Calculated properties

| crystal | space group | system | method | average isomer shift relative to Ir metal [mm/s] |
|---|---|---|---|---|
| orthorhombic Ir3 Ta1 Ti2 | Pmma | Ir-193 Moessbauer spectrometry | r2SCAN | 1.21 |